Simulation summary

| Formula | Space group | Method | Result |
|---|---|---|---|
| orthorhombic Zr3SiSe | Cmcm, #63 | OFR2 | volume of the conventional unit cell 408.6 Å³; number of atoms in the cell 20 |
| trigonal ZnHgCd4Se6 | P3m1, #156 | r2SCAN | volume of the conventional unit cell 334.7 Å³; number of formula units Z 1 |
| orthorhombic SnZnCu2S4 | Aem2, #39 | r2SCAN | volume of the conventional unit cell 641.5 Å³; number of formula units Z 4 |
| monoclinic PaLi3S4 | P2/c, #13 | r2SCAN | volume of the conventional unit cell (16 atoms) 311.0 Å³ |
| hexagonal Y3La | P-6m2, #187 | HSE06 | volume of the conventional unit cell 140.4 Å³; number of formula units Z 1 |
| orthorhombic In2ZnPd5 | Pbam, #55 | r2SCAN | volume of the conventional unit cell 253.4 Å³; number of atoms in the cell 16 |
| monoclinic NaH3Se2O6 | P2_1/c, #14 | AM05 | volume of the conventional unit cell (Z = 2) 306.0 Å³ |
| orthorhombic ZnBeS2 | Pmn2_1, #31 | PET-OMat-S (machine-learned potential) | volume of the conventional unit cell 137.2 Å³; number of atoms in the cell 8 |
| Ga2Al4NAs5 | P3m1 | PBEsol | volume of the conventional unit cell (12 atoms) 250.3 Å³ |
| orthorhombic ReTiBa2O6 | Pmma, #51 | r²SCAN+U | volume of the conventional unit cell (20 atoms) 259.4 Å³ |
| WMoN2 | P-3m1 | PET-OMat-S (machine-learned potential) | volume of the conventional unit cell 163.1 Å³; number of atoms in the cell 16; volume per atom 10.19 Å³ |
| C14H14Br2O2Se | P-1 | r²SCAN+rVV10 | volume of the conventional unit cell 730.6 Å³; number of atoms in the cell 66 |
| tetragonal AgCa2 | I4/mmm, #139 | r²SCAN+D4 | volume of the conventional unit cell 182.8 Å³; number of formula units Z 2; volume per atom 30.46 Å³ |
| monoclinic SnGa4 | C2/m, #12 | OFR2 | volume of the conventional unit cell (10 atoms) 204.7 Å³ |
| hexagonal Ga3Nd3Ge2O10S3 | P-62c, #190 | r²SCAN0 | volume of the conventional unit cell 636.3 Å³; number of formula units Z 2 |
| cubic AlCsO2 | Fd-3m, #227 | PET-OMAD-S (machine-learned potential) | volume of the conventional unit cell (Z = 8) 535.2 Å³ |